DFT results

Task: estimate the HSE06+D3 result for orthorhombic germanium(IV) sulfide (space group Fdd2).
Answer: volume of the conventional unit cell 1765 Å³, number of atoms in the cell 72 and volume per atom 24.52 Å³